First-principles data

compound & symmetry & functional & result \\
\hline
Ti2ZrAl5 & I4/mmm & r²SCAN & cell volume V (16 atoms) 265.5 Å³; volume per atom 16.59 Å³ \\
Y5Si4 & Pnma, No. 62 & r²SCAN & unit cell volume 841.0 Å³; number of formula units Z 4 \\
Ir2B3 & P63/mmc, No. 194 & HSE03 & unit cell volume (Z = 2) 100.4 Å³; volume per atom 10.04 Å³ \\
CrNiSi2 & P21/m, No. 11 & r²SCAN & volume of the unit cell 101.0 Å³; number of formula units Z 2 \\
Ni5Al2Ge & Cmmm, No. 65 & r²SCAN & conventional cell volume (Z = 2) 182.7 Å³; volume per atom 11.42 Å³ \\
GaSb (gallium antimonide) & Cmcm, No. 63 & PET-MAD-S 1.6 (machine-learned potential) & conventional cell volume 191.1 Å³; number of formula units Z 4; volume per atom 23.89 Å³ \\
Sc5InN6 & P2/m, No. 10 & MACE-MPA-0 (machine-learned potential) & unit cell volume (Z = 1) 140.3 Å³ \\
BiSeI (bismuth selenoiodide) & P21/m, No. 11 & HSE06+D3 & unit cell volume 220.2 Å³; number of formula units Z 2; volume per atom 36.70 Å³ \\
CaY5Se6 & C2/m, No. 12 & GGA-PBEsol & unit cell volume (Z = 2) 556.4 Å³; volume per atom 23.18 Å³ \\
NaCaBiMoO6 & Pna21, No. 33 & r²SCAN & cell volume (40 atoms) 631.6 Å³; volume per atom 15.79 Å³ \\
Y2Zr2N3 & C2/m & r²SCAN & volume of the conventional unit cell 216.7 Å³; number of atoms in the cell 14 \\
BaScSe2 & R-3m, No. 166 & HSE & unit cell volume (hexagonal axes, Z = 3) 318.0 Å³ \\
Sn2SiGeO8 & I-4m2, No. 119 & r²SCAN & unit cell volume 264.9 Å³; number of formula units Z 2 \\
BaCu & R-3m, No. 166 & r²SCAN+rVV10 & unit-cell volume (hexagonal axes) 417.5 Å³; number of atoms in the cell 12 \\
ScHfZrZn3 & I4/mmm, No. 139 & HSE12s & conventional cell volume (Z = 4) 445.5 Å³ \\
N2S4O2 & P-1 & r²SCAN+D4 & volume of the unit cell 296.5 Å³; number of formula units Z 2 \\
In2GaAlO6 & P-6m2, No. 187 & GGA-PBEsol & unit cell volume 112.6 Å³; number of formula units Z 1 \\
Pt5Al & P-62m & GGA-PBEsol & cell volume V (6 atoms) 89.01 Å³ \\
TaN & P-62m & GGA-PBEsol & unit cell volume (Z = 3) 67.44 Å³ \\
Sr2Au3 & R-3m, No. 166 & r²SCAN & volume of the unit cell (hexagonal axes, Z = 3) 424.5 Å³ \\
BaCr2O7 (barium dichromate) & C2/c, No. 15 & r²SCAN & cell volume 2566 Å³; number of formula units Z 16 \\
Lu2ScAlO6 & P-6m2, No. 187 & MACE-MPA-0 (machine-learned potential) & cell volume (Z = 1) 123.1 Å³; volume per atom 12.31 Å³ \\
monoclinic barium carbonate & P21/m, No. 11 & r²SCAN & unit-cell volume (10 atoms) 156.9 Å³ \\
K2OsO2Cl4 & I4/mmm, No. 139 & HSE & unit cell volume (18 atoms) 449.7 Å³ \\
HfNi5Al4 & P4/mmm, No. 123 & MACE-MPA-0 (machine-learned potential) & volume of the unit cell (Z = 1) 127.9 Å³; volume per atom 12.79 Å³ \\
MgCd5S5Se & P3m1, No. 156 & GGA-PBEsol & conventional cell volume (Z = 1) 300.0 Å³; volume per atom 25.00 Å³ \\
TiRh4 & I4/mmm, No. 139 & r²SCAN & volume of the conventional unit cell (Z = 2) 141.2 Å³ \\
Na2Te (sodium telluride) & Fm-3m, No. 225 & LDA & volume of the conventional unit cell (12 atoms) 360.6 Å³ \\
FeAl (iron monoaluminide) & Imma, No. 74 & AM05 & unit cell volume (8 atoms) 97.38 Å³; volume per atom 12.17 Å³ \\
YMg4Cu2 & Cmmm, No. 65 & r²SCAN & conventional cell volume (14 atoms) 283.6 Å³; volume per atom 20.26 Å³ \\
CrSi2 & Fddd & GGA-PBEsol & unit cell volume 277.9 Å³; number of formula units Z 8; volume per atom 11.58 Å³ \\
Pd4InGaAl4 & C2/m, No. 12 & GGA-PBEsol & volume of the conventional unit cell 331.0 Å³; number of atoms in the cell 20 \\